| crystal | space group | case | measured | method | remark | E_surf [J m-2] |
|---|---|---|---|---|---|---|
| Nb₂N₃ | Pnma | (101) surface plane | - | r2SCAN | - | 1.7 |
| Nb₈In | I4/mmm | (110) surface plane, slab thickness = 13.9 Å | - | optB88-vdW | doubtful: it includes the strain energy of another functional's geometry | 2.6 |
| half-Heusler TiFeSb | - | (111) surface plane | - | r2SCAN+rVV10 | - | 1.9 |
| Zn2SiSe4 | I-42m | (100) surface | - | r2SCAN+rVV10 | - | 0.5 |
| Ta₂Nb₂Mn | I4/mmm | (101) surface plane, slab thickness = 12.4 Å | - | HISS | doubtful: it includes the strain energy of another functional's geometry | 3.3 |
| ordered In₀.₅Al₀.₅Se | I4/mcm | (100) surface plane, slab thickness = 4.1 Å | - | r2SCAN | - | 0.3 |
| Ti₄MoN₄ | I4/m | (001) surface plane | - | r2SCAN | - | 1.8 |
| ThNiSn | F4̄3m | (100) surface plane, top layer a half-occupied layer of Ni, then ThSn | - | r2SCAN | - | 1.3 |
| Ho₅S₇ | C2/m | (101) surface plane | - | r2SCAN | - | 0.7 |
| FeTiTaO₆ | P4₂nm | (110) surface plane, top layer 3 O, then Fe₂Ti₂Ta₂O₆ | - | r2SCAN+U | - | 1.0 |
| Ti₃TlN | Pm3̄m | (110) surface plane | - | r2SCAN | - | 1.9 |
| CsRbZn2MnTe4 | Ima2 | (100) surface | - | r2SCAN+rVV10 | - | 0.3 |
| B-Ta₂O₅ | - | (111) surface plane | - | r2SCAN | - | 1.0 |
| NaNi₂AlO₆ | Cmcm | (001) surface plane, without spin polarization | - | r2SCAN+U+rVV10 | may be polar | 1.2 |
| In | Fm-3m | (111) surface | In (I4/mmm): mean surface energy 0.63 J/m² (generally measured just below melting point) | r2SCAN+rVV10 | - | 0.5 |
| ordered GeTe₀.₅S₀.₅ | P2₁/m | (110) surface plane | - | r2SCAN+rVV10 | - | 0.4 |
| ZrAuGa | F4̄3m | (110) surface plane, slab thickness = 8.8 Å | - | PBEsol | - | 1.9 |
| Hf₂ZnN | R3̄m | (112̄0) surface plane, slab thickness = 8.0 Å | - | LDA | doubtful: it includes the strain energy of another functional's geometry | 2.6 |
| Ba₂Sc₂Sb₂P | I4/mmm | (100) surface plane, slab thickness = 9.8 Å | - | r2SCAN+SOC | doubtful: it includes the strain energy of another functional's geometry | 0.6 |
| antiperovskite Ti₃InC | Pm3̄m | (111) surface plane, top layer a half-occupied layer of C, then Ti₃In | - | r2SCAN | - | 2.4 |
| Ag₄Al₇ | C2/m | (311) surface plane | - | r2SCAN | - | 0.8 |
| HfMoO₄ | I4₁/amd | (110) surface plane, slab thickness = 5.3 Å | - | PET-OMat-S (machine-learned potential) | - | 1.7 |
| rutile CrO₂ | P4₂/mnm | (100) surface plane, top layer O, then Cr | - | r2SCAN | - | 1.3 |
| B20 PtAl | - | (001) surface plane, slab thickness = 7.3 Å | - | PBEsol | - | 1.6 |